DFT results

[r2SCAN+rVV10 shifted to the HSE06 gap] SmH2I (R-3m) (remark: 4f levels left out): calculated E_onset − Eg = 0.32 eV, direct absorption edge (α = 10 μm⁻¹) = 2.64 eV, absorption coefficient at 589 nm from direct transitions = 0.00 per μm, η_max of an ideal 0.5 μm thick solar cell (direct transitions only) = 8.5 %
[r2SCAN shifted to the HSE06 gap] La6Ge2RuS14 (P3): calculated E_onset − Eg = 0.04 eV, direct absorption edge (α = 10 μm⁻¹) = 3.42 eV, absorption coefficient at 589 nm from direct transitions = 0.00 per μm, η_max of an ideal 0.5 μm thick solar cell (direct transitions only) = 14.9 %
[r2SCAN+rVV10 shifted to the HSE06 gap] OsNaCl6 (P42/m): calculated E_onset − Eg = 0.08 eV, direct absorption edge (α = 10 μm⁻¹) = 2.46 eV, absorption coefficient at 589 nm from direct transitions = 0.00 per μm, η_max of an ideal 0.5 μm thick solar cell (direct transitions only) = 15.1 %
[r2SCAN+rVV10 shifted to the HSE06 gap] ZnCs6S4 (P63mc): calculated E_onset − Eg = 0.21 eV, direct absorption edge (α = 10 μm⁻¹) = 3.31 eV, absorption coefficient at 589 nm from direct transitions = 0.00 per μm, η_max of an ideal 0.5 μm thick solar cell (direct transitions only) = 5.9 %
[r2SCAN+U shifted to the HSE06 gap] Co4CdO8 (C2/m): calculated E_onset − Eg = 0.07 eV, direct absorption edge (α = 10 μm⁻¹) = 2.98 eV, absorption coefficient at 589 nm from direct transitions = 0.00 per μm, η_max of an ideal 0.5 μm thick solar cell (direct transitions only) = 12.7 %
[r2SCAN+rVV10 shifted to the HSE06 gap] KHg2RuCl8 (P-1): calculated E_onset − Eg = 0.01 eV, direct absorption edge (α = 10 μm⁻¹) = 3.85 eV, absorption coefficient at 589 nm from direct transitions = 0.00 per μm, η_max of an ideal 0.5 μm thick solar cell (direct transitions only) = 5.2 %
[r2SCAN shifted to the HSE06 gap] TbLi2SbSe4 (P2/m) (remark: 4f levels left out): calculated E_onset − Eg = 0.59 eV, direct absorption edge (α = 10 μm⁻¹) = 2.70 eV, absorption coefficient at 589 nm from direct transitions = 0.57 per μm, η_max of an ideal 0.5 μm thick solar cell (direct transitions only) = 13.0 %
[r2SCAN shifted to the HSE06 gap] PuNp2Na3S6 (C2/m): calculated E_onset − Eg = 0.40 eV, direct absorption edge (α = 10 μm⁻¹) = 1.87 eV, absorption coefficient at 589 nm from direct transitions = 24 per μm, η_max of an ideal 0.5 μm thick solar cell (direct transitions only) = 20.2 %
[r2SCAN shifted to the HSE06 gap] Li3Y3MnS8 (R-3m): calculated E_onset − Eg = 0.41 eV, direct absorption edge (α = 10 μm⁻¹) = 1.94 eV, absorption coefficient at 589 nm from direct transitions = 11 per μm, η_max of an ideal 0.5 μm thick solar cell (direct transitions only) = 22.1 %
[r2SCAN shifted to the HSE06 gap] Ir2Sr3O9 (R-3c): calculated E_onset − Eg = 0.01 eV, direct absorption edge (α = 10 μm⁻¹) = 2.38 eV, absorption coefficient at 589 nm from direct transitions = 0.00 per μm, η_max of an ideal 0.5 μm thick solar cell (direct transitions only) = 15.7 %
[r2SCAN+U shifted to the HSE06 gap] RhCoSrO6 (P1): calculated E_onset − Eg = 0.07 eV, direct absorption edge (α = 10 μm⁻¹) = 1.68 eV, absorption coefficient at 589 nm from direct transitions = 33 per μm, η_max of an ideal 0.5 μm thick solar cell (direct transitions only) = 29.3 %
[r2SCAN shifted to the HSE06 gap] PuMgLi2S4 (P2/m): calculated E_onset − Eg = 0.15 eV, direct absorption edge (α = 10 μm⁻¹) = 2.71 eV, absorption coefficient at 589 nm from direct transitions = 2.4 per μm, η_max of an ideal 0.5 μm thick solar cell (direct transitions only) = 21.3 %
[r2SCAN+rVV10 shifted to the HSE06 gap] PaBa2KS5 (Immm): calculated E_onset − Eg = 0.25 eV, direct absorption edge (α = 10 μm⁻¹) = 3.12 eV, absorption coefficient at 589 nm from direct transitions = 0.00 per μm, η_max of an ideal 0.5 μm thick solar cell (direct transitions only) = 7.7 %
[r2SCAN shifted to the HSE06 gap] BiAg2F6 (C2/m): calculated E_onset − Eg = 0.00 eV, direct absorption edge (α = 10 μm⁻¹) = 0.88 eV, η_max of an ideal 0.5 μm thick solar cell (direct transitions only) = 24.3 %
[r2SCAN+U+rVV10 shifted to the HSE06 gap] VZrCl6 (P-31c): calculated E_onset − Eg = 0.09 eV, direct absorption edge (α = 10 μm⁻¹) = 2.83 eV, absorption coefficient at 589 nm from direct transitions = 0.00 per μm, η_max of an ideal 0.5 μm thick solar cell (direct transitions only) = 4.9 %
[r2SCAN+rVV10 shifted to the HSE06 gap] SnPb3Te4 (Pmn21): calculated E_onset − Eg = 0.07 eV, direct absorption edge (α = 10 μm⁻¹) = 1.48 eV, absorption coefficient at 589 nm from direct transitions = 34 per μm, η_max of an ideal 0.5 μm thick solar cell (direct transitions only) = 30.5 %
[r2SCAN shifted to the HSE06 gap] Pt4PbSr4O11 (P-1): calculated E_onset − Eg = 0.43 eV, direct absorption edge (α = 10 μm⁻¹) = 2.78 eV, absorption coefficient at 589 nm from direct transitions = 0.57 per μm, η_max of an ideal 0.5 μm thick solar cell (direct transitions only) = 16.6 %
[r2SCAN+rVV10 shifted to the HSE06 gap] Rb5As2Br2 (Cmce): calculated E_onset − Eg = 0.72 eV, direct absorption edge (α = 10 μm⁻¹) = 1.40 eV, absorption coefficient at 589 nm from direct transitions = 0.41 per μm, η_max of an ideal 0.5 μm thick solar cell (direct transitions only) = 6.6 %
[r2SCAN shifted to the HSE06 gap] HfPb3Li2S6 (C2/m): calculated E_onset − Eg = 0.61 eV, direct absorption edge (α = 10 μm⁻¹) = 2.99 eV, absorption coefficient at 589 nm from direct transitions = 0.00 per μm, η_max of an ideal 0.5 μm thick solar cell (direct transitions only) = 9.4 %
[r2SCAN+U+rVV10 shifted to the HSE06 gap] MnRbSeCl6 (P1): calculated E_onset − Eg = 0.03 eV, direct absorption edge (α = 10 μm⁻¹) = 1.45 eV, absorption coefficient at 589 nm from direct transitions = 0.00 per μm, η_max of an ideal 0.5 μm thick solar cell (direct transitions only) = 17.8 %
[r2SCAN shifted to the HSE06 gap] PtCa2H4 (Pmmn): calculated E_onset − Eg = 0.27 eV, direct absorption edge (α = 10 μm⁻¹) = 2.13 eV, absorption coefficient at 589 nm from direct transitions = 8.5 per μm, η_max of an ideal 0.5 μm thick solar cell (direct transitions only) = 21.5 %
[r2SCAN shifted to the HSE06 gap] SrBi3CuS6 (Pmc21): calculated E_onset − Eg = 0.05 eV, direct absorption edge (α = 10 μm⁻¹) = 2.43 eV, absorption coefficient at 589 nm from direct transitions = 3.8 per μm, η_max of an ideal 0.5 μm thick solar cell (direct transitions only) = 27.8 %
[r2SCAN+rVV10 shifted to the HSE06 gap] KMnNpTe3 (P21/m): calculated E_onset − Eg = 0.23 eV, direct absorption edge (α = 10 μm⁻¹) = 2.04 eV, absorption coefficient at 589 nm from direct transitions = 14 per μm, η_max of an ideal 0.5 μm thick solar cell (direct transitions only) = 20.6 %
[r2SCAN+rVV10 shifted to the HSE06 gap] Mg2EuSb2 (P-3m1): calculated E_onset − Eg = 0.72 eV, direct absorption edge (α = 10 μm⁻¹) = 1.75 eV, absorption coefficient at 589 nm from direct transitions = 9.6 per μm, η_max of an ideal 0.5 μm thick solar cell (direct transitions only) = 14.0 %
[r2SCAN+rVV10 shifted to the HSE06 gap] Fr3OI (P63/mmc): calculated E_onset − Eg = 0.22 eV, direct absorption edge (α = 10 μm⁻¹) = 4.02 eV, absorption coefficient at 589 nm from direct transitions = 0.00 per μm, η_max of an ideal 0.5 μm thick solar cell (direct transitions only) = 8.8 %
[r2SCAN shifted to the HSE06 gap + SOC] Bi2AcLi2Na (P-3m1): calculated E_onset − Eg = 0.74 eV, direct absorption edge (α = 10 μm⁻¹) = 1.27 eV, absorption coefficient at 589 nm from direct transitions = 32 per μm, η_max of an ideal 0.5 μm thick solar cell (direct transitions only) = 0.6 %
[r2SCAN+rVV10 shifted to the HSE06 gap] ordered Cs1.5Na0.5AgBi (Pm): calculated E_onset − Eg = 0.35 eV, direct absorption edge (α = 10 μm⁻¹) = 1.89 eV, absorption coefficient at 589 nm from direct transitions = 26 per μm, η_max of an ideal 0.5 μm thick solar cell (direct transitions only) = 25.0 %
[r2SCAN+rVV10 shifted to the HSE06 gap] PbTlPSe4 (Pna21): calculated E_onset − Eg = 0.37 eV, direct absorption edge (α = 10 μm⁻¹) = 2.74 eV, absorption coefficient at 589 nm from direct transitions = 0.46 per μm, η_max of an ideal 0.5 μm thick solar cell (direct transitions only) = 15.6 %
[r2SCAN+rVV10 shifted to the HSE06 gap] HfRbSe2F (P21/m): calculated E_onset − Eg = 0.36 eV, direct absorption edge (α = 10 μm⁻¹) = 2.57 eV, absorption coefficient at 589 nm from direct transitions = 0.00 per μm, η_max of an ideal 0.5 μm thick solar cell (direct transitions only) = 11.0 %
[r2SCAN shifted to the HSE06 gap] TiBa4N4 (P-1): calculated E_onset − Eg = 0.19 eV, direct absorption edge (α = 10 μm⁻¹) = 2.70 eV, absorption coefficient at 589 nm from direct transitions = 2.0 per μm, η_max of an ideal 0.5 μm thick solar cell (direct transitions only) = 23.5 %
[r2SCAN+U shifted to the HSE06 gap] CaMoB2O6 (C2/c): calculated E_onset − Eg = 0.07 eV, direct absorption edge (α = 10 μm⁻¹) = 3.55 eV, absorption coefficient at 589 nm from direct transitions = 0.00 per μm, η_max of an ideal 0.5 μm thick solar cell (direct transitions only) = 9.2 %
[r2SCAN shifted to the HSE06 gap] Zn3Ga2Se6 (R3): calculated E_onset − Eg = 0.10 eV, direct absorption edge (α = 10 μm⁻¹) = 3.60 eV, absorption coefficient at 589 nm from direct transitions = 0.00 per μm, η_max of an ideal 0.5 μm thick solar cell (direct transitions only) = 15.4 %